DFT results

Calculations on Ba4SrIr3O12 (C2/m) with DFT-r2SCAN yield a convex hull distance ΔE_hull of 5 meV per atom, an E_coh of 5.33 eV per atom, a density of states at the Fermi level of 0.34 per eV per atom, a γ_bare of 15.8 mJ/(mol K²), a mass density of 7.61 g/cm^3 and a DFT+SOC formation energy of -2.078 eV per atom.